Calculated properties

crystal, symmetry, system, functional, remark, result
Na3MnF7, "Cm, no. 8", -, r²SCAN+U, -, site moments (Mn) 2.51 μB
GdRu2SiP, I4mm, 99Ru Mössbauer spectrum, r²SCAN, -, isomer shift against Ru metal (Ru) -0.35 mm/s; quadrupole coupling (Ru) 0.20 mm/s; field gradient Vzz (Ru) 2.64 ×10²¹ V/m²; field gradient's asymmetry (Ru) 0.48
F-43m CdTe(111)B on P3121 GaPO4(0001), -, -, r²SCAN+rVV10 with HSE06 band edges, -, valence offset (film less substrate) 3.85 eV; conduction offset (film less substrate) -1.58 eV
Sc2CF2, "P-3m1, no. 164", C vacancy defect, HSE06, further charges may be stable, transition level above valence band (+3/+2) 0.09 eV; transition level below conduction band (+3/+2) 1.76 eV
calcium scandium oxide, "Cmcm, no. 63", -, r²SCAN, -, r2SCAN gap without the coupling 3.32 eV
Pb4CdS4Se, R3m, -, SevenNet-l3i5 (machine-learned potential), -, lowest optical phonon at the zone centre (negative if imaginary) 26.28 cm⁻¹
Y5NiSe4, "I4/m, no. 87", "substitutional Br impurity at the Se site, 1 of 12 replaced", r²SCAN, -, lattice constant a 9.102 Å; lattice constant c 5.792 Å; mean distance from the doped site to its 6 nearest neighbours 3.036 Å; change in volume per atom 0.514 %
La4RhPt2, C2/m, -, r²SCAN, -, states at Fermi level with spin-orbit coupling 0.76 per eV per atom; cohesive energy with spin-orbit coupling 5.35 eV/atom
La2Ir2In, "C2/c, no. 15", -, r²SCAN, -, resistivity times mean free path along worst axis 34.4 ×10⁻¹⁶ Ω m²
Y2Pd4Ga5, Fmmm, -, r²SCAN, -, plasma frequency 3.60 eV; rms Fermi velocity 5.77 ×10⁵ m/s; resistivity times mean free path 23.1 ×10⁻¹⁶ Ω m²; lowest plasma frequency 3.35 eV; highest plasma frequency 3.82 eV; resistivity times mean free path along best axis 21.9 ×10⁻¹⁶ Ω m²
Y6AsTe2Se3, "C2/m, no. 12", -, r²SCAN+rVV10, -, states at the Fermi level per eV per atom of its element (Y 4d) 0.64; states at the Fermi level per eV per atom of its element (As 4s) 0.005; states at the Fermi level per eV per atom of its element (As 4p) 0.057; states at the Fermi level per eV per atom of its element (Te 5s) 0.003; states at the Fermi level per eV per atom of its element (Te 5p) 0.074; states at the Fermi level per eV per atom of its element (Se 4p) 0.051
SrFe(SeO4)2, "P-1, no. 2", -, r²SCAN+U, -, hole mass (along [110]) 7.4 m_e